Calculated properties

According to PBEsol, neutral v_Sr (site 1 of 2) in Al₃LaO₁₂Sr₃Ta [No. 38] (cell size N_atoms = 40) has a mean density of states in a window of roughly ±0.4 eV centred on E_F of 0.576 states/eV per atom.

At the r2SCAN level, Sr3ReH7 [P63/mmc] shows a V_zz(Re) of 4.22 ×10²¹ V/m², a Re-site field-gradient asymmetry parameter of 0.00, a magnitude of the Re quadrupole coupling constant of 198 MHz and a highest zero-field quadrupole resonance frequency of the Re nuclei of 59.4 MHz.

At the r2SCAN level, Ga₂LaScZn₂ [No. 164] shows an ε_2^inter(0.5 eV) of 38, an ε_2^inter(0.75 eV) of 25, an ε_2^inter(1 eV) of 25, an ε_2^inter(1.25 eV) of 19, an ε_2^inter(1.5 eV) of 17 and an ε_2^inter(2 eV) of 21.

According to r2SCAN, MnGa4Al [I4/mcm] has a Mn–Al nearest-neighbor distance of 2.46 Å and a Mn–Ga nearest-neighbor distance of 2.62 Å.

According to r²SCAN+rVV10, CsMn₂NaP₂ [No. 129] has a crystal density of 4.05 g/cc, an E_hull (compound itself excluded from the hull) of 6 meV/atom and an atomization energy per atom of 3.34 eV per atom.

At the r2SCAN level, Sr2Au4ZnIn3 [P-4m2] shows a cell volume per atom of 24.3 Å³/atom.

According to r2SCAN, La2Ni4AlSi [P-3m1] (remark: metallic, and in good metals electrons carry most of the heat) has a B/G ratio of 3.18, a P-wave velocity V_P of 4.64 km/s, a shear wave velocity of 2.18 km/s, an average acoustic velocity of 2.46 km/s, a Debye temp. of 279 K and a theoretical minimum κ_L of 0.73 W/m-K.

At the r2SCAN level, BaCoN [Pnma] shows an energy above the hull (EAH) of 0.0 meV/atom, an atomization energy per atom of 4.40 eV per atom and a crystal density of 5.62 g/cc.

At the r²SCAN+rVV10 level, Pn-3m Cu2O(110) on Fm-3m GeTe(110) shows a minimum distance across the interface d_min of 2.36 Å and an interface dipole potential step ΔV of -0.16 eV.

According to r2SCAN, EuGe₇Rh₃ [No. 167] has a per-atom electron population of the occupied Eu(5d) states of 1.9, an occupied Eu 5d band center relative to the Fermi level of -3.93 eV, a per-atom electron population of the occupied Eu(4f) states of 6.7, an occupied Eu 4f band center relative to the Fermi level of -0.42 eV, a per-atom electron population of the occupied Rh(4d) states of 8.3 and an occupied Rh 4d band center relative to the Fermi level of -2.97 eV.

According to r²SCAN+rVV10, P63mc GaN(0001)A on P63/mmc BN(0001) has an interface separation energy of 0.597 J/m2, a minimum distance across the interface d_min of 1.58 Å and an interface dipole potential step ΔV of -0.465 eV.

At the r2SCAN level, Ba2MgAsP [Cmc21] shows a n (E ∥ a) of 2.806, a refractive index for light polarized along the b axis of 2.729 and a n (E ∥ c) of 2.829.